{"compound": "Y₈SiTe₄Se₃", "space_group": "R3̄m, No. 166", "method": "r²SCAN+rVV10", "absorption cross section per particle volume (C_abs/V) for a small sphere immersed in water, 400 to 700 nm [μm²/μm³]": 21, "absorption cross section per particle volume (C_abs/V) for a small sphere immersed in water, 700 to 1350 nm [μm²/μm³]": 14}
{"compound": "Zr9Ni11", "space_group": "I4/m", "method": "r2SCAN meta-GGA", "absorption cross section per particle volume (C_abs/V) for a small sphere immersed in water, 400 to 700 nm [μm²/μm³]": 13, "absorption cross section per particle volume (C_abs/V) for a small sphere immersed in water, 700 to 1350 nm [μm²/μm³]": 5.4}